We ran DFT (PBEsol) on tetragonal GeBiInS4 in I-4m2 (at a pressure of 2 GPa) and found that its density of states within about 0.2 eV of the Fermi level is 0.087 states/eV per atom.